[r²SCAN+U+rVV10] MnAlBr6 [C2/m, No. 12]: total magnetic moment = 0.00 μB per formula unit
[r²SCAN+U] AgCuScF6 [C2/c, No. 15]: total magnetic moment = 1.00 μB per formula unit
[r²SCAN+rVV10] MnTaTe2 [P3m1, No. 156] (remark: the magnetic order is undecided): total magnetic moment = 1.98 μB per formula unit
[r²SCAN+rVV10] K2PdBr2Cl2 [Cmmm]: total magnetic moment = 0.00 μB per formula unit